Within PET-OMat-S (machine-learned potential), MgHg4SeTe4 (Imm2, #44) is found to have a unit cell volume of 703.2 Å³ and a number of formula units Z of 2.

Within r2SCAN+D3(BJ), titanium niobium sulfide (TiNb3S8) (P-3m1, #164) is found to have a unit cell volume of 230.3 Å³ and a number of formula units Z of 1.

Within DFT (PBEsol), InAlGa2As2Bi2 (Pm, #6) is found to have a unit cell volume of 226.9 Å³ and a number of formula units Z of 1.

Within DFT (r2SCAN), intermetallic Zr2V3Ir (R-3m, #166) is found to have a unit cell volume (hexagonal axes, 18 atoms) of 297.1 Å³ and a volume per atom of 16.51 Å³.